Ca$_{3}$Fe$_{2}$PbO$_{9}$ [P$\bar{3}$m1], in the unit cell of Ba$_{3}$Fe$_{2}$PbO$_{9}$; DFT-PBEsol (remark: without LO-TO splitting); top zone-centre optical mode 616 cm⁻¹
YAgTe2 [P-3m1]; PET-OMAD-S+D3(BJ) (machine-learned potential) (remark: without LO-TO splitting); top zone-centre optical mode 192 cm⁻¹
Mg$_{2}$SeS [P3m1]; DFT (r2SCAN) (remark: without LO-TO splitting); top zone-centre optical mode 334 cm⁻¹
HgZnS$_{2}$ [Cm]; DFT (r2SCAN) (remark: without LO-TO splitting); top zone-centre optical mode 322 cm⁻¹
Fe$_{5}$Pt$_{4}$Ni [P4/mmm]; PET-OMat-S (machine-learned potential) (remark: without LO-TO splitting); top zone-centre optical mode 288 cm⁻¹
Sc$_{2}$AlN$_{3}$ [Immm], external pressure of 2.5 GPa; DFT-PBEsol (remark: without LO-TO splitting); top zone-centre optical mode 632 cm⁻¹
ZrNiAgSi$_{2}$ [I$\bar{4}$m2]; DFT-PBEsol (remark: without LO-TO splitting); top zone-centre optical mode 527 cm⁻¹
Cs$_{3}$Au$_{3}$P$_{2}$ [R$\bar{3}$m]; DFT-PBEsol (remark: without LO-TO splitting); top zone-centre optical mode 320 cm⁻¹
Rb$_{2}$NbSeI$_{2}$Br$_{3}$ [Fmm2]; DFT (r2SCAN) (remark: without LO-TO splitting); top zone-centre optical mode 344 cm⁻¹
Fr$_{2}$Na$_{6}$Te$_{3}$Se [Fmm2]; DFT (r2SCAN) (remark: without LO-TO splitting); top zone-centre optical mode 196 cm⁻¹
olivine LiFeAsO4 [Pnma]; r²SCAN+U (remark: without LO-TO splitting); top zone-centre optical mode 876 cm⁻¹
Fe$_{6}$Al$_{3}$VSi$_{2}$ [Cmmm], -0.8% uniaxial deformation along [001]; DFT-PBEsol (remark: without LO-TO splitting); top zone-centre optical mode 411 cm⁻¹
Li$_{2}$TiF$_{6}$ (lithium hexafluorotitanate) [P$\bar{3}$1m]; vdW-DF2 (remark: without LO-TO splitting); top zone-centre optical mode 568 cm⁻¹
Ag$_{2}$GaAlTe$_{4}$ [I$\bar{4}$]; r²SCAN+rVV10 (remark: without LO-TO splitting); top zone-centre optical mode 306 cm⁻¹
WAlO$_{4}$ [C2/m], +1% (010) biaxial strain, out-of-plane dimension fixed; DFT-PBEsol (remark: without LO-TO splitting); top zone-centre optical mode 846 cm⁻¹
GaAl$_{3}$N$_{3}$P [Cm]; HISS (remark: without LO-TO splitting); top zone-centre optical mode 690 cm⁻¹